Lu2O3 (space group Ia-3) by r2SCAN meta-GGA -> volume of the conventional unit cell (Z = 16) 1111 Å³
AgNb (space group P4/nmm, #129) by DFT-LDA -> conventional cell volume 66.32 Å³, number of formula units Z 2
Mg8Si3GeO16 (space group Pm) by SevenNet-0 (machine-learned potential) -> unit cell volume (28 atoms) 304.0 Å³
W3Ta (space group Pm-3n, #223) by DFT (PBEsol) -> conventional cell volume 131.7 Å³, number of atoms in the cell 8, volume per atom 16.46 Å³
In2Al2SbAs3 (space group R3m) by DFT-LDA -> unit cell volume (hexagonal axes, 24 atoms) 632.2 Å³
Mo2NbLa2TlO12 (space group P-1, #2) by r2SCAN meta-GGA -> volume of the conventional unit cell (36 atoms) 546.8 Å³, volume per atom 15.19 Å³
TiMoCo4 (space group F-43m) by revPBE -> cell volume (24 atoms) 294.7 Å³, volume per atom 12.28 Å³
K2RbBr3 (space group P-3m1, #164) by DFT-LDA -> conventional cell volume 200.4 Å³, number of atoms in the cell 6
Sn3SbO4F3 (space group R3, #146) by vdW-DF2 -> unit-cell volume (hexagonal axes) 642.4 Å³, number of formula units Z 3
WHfCs2B2O9 (space group C222_1, #20) by r2SCAN meta-GGA -> volume of the unit cell 1111 Å³, number of atoms in the cell 60
HfIn3N4 (space group Pm-3m) by MACE-MPA-0 (machine-learned potential) -> cell volume (Z = 1) 103.3 Å³
Pb3BaTe4 (space group R-3m, #166) by r2SCAN+rVV10 -> cell volume (hexagonal axes) 872.6 Å³, number of atoms in the cell 24
Ga2EuSe4 (space group Fddd, #70) by r2SCAN+rVV10 -> unit cell volume 5795 Å³, number of atoms in the cell 224, volume per atom 25.87 Å³
AgPd6Nb (space group Cmmm, #65) by r2SCAN meta-GGA -> unit-cell volume 246.1 Å³, number of formula units Z 2
Cu4RbFr3 (space group Pmmm, #47) by DFT (PBEsol) -> conventional cell volume (Z = 1) 286.8 Å³
calcium metaniobate (space group C2/m, #12) by DFT-LDA -> unit cell volume 241.6 Å³, number of atoms in the cell 18, volume per atom 13.42 Å³
Co4W4B3 (space group Pm, #6) by DFT (PBE) -> volume of the conventional unit cell 121.3 Å³, number of atoms in the cell 11
Al2GaInP4 (space group Pm, #6) by MACE-MPA-0 (machine-learned potential) -> volume of the unit cell (8 atoms) 177.8 Å³, volume per atom 22.23 Å³
MnWP2Br2 (space group P-6m2, #187) by rev-vdW-DF2 -> unit cell volume (Z = 1) 140.7 Å³
Zn2Pb2SSe3 (space group P3m1, #156) by DFT (PBEsol) -> unit-cell volume (8 atoms) 223.5 Å³, volume per atom 27.94 Å³
GaInN2 (space group P3m1, #156) by BLYP -> unit cell volume 58.74 Å³, number of formula units Z 1
MnCo (space group Pm-3m, #221) by HSE06 hybrid DFT (remark: doubtful) -> unit cell volume (2 atoms) 28.35 Å³, volume per atom 14.18 Å³
Al5P3BiSb (space group R3m, #160) by PET-OMat-S (machine-learned potential) -> unit cell volume (hexagonal axes, Z = 3) 742.1 Å³
WMo2B6 (space group R-3m, #166) by optB86b-vdW -> unit-cell volume (hexagonal axes, Z = 3) 238.4 Å³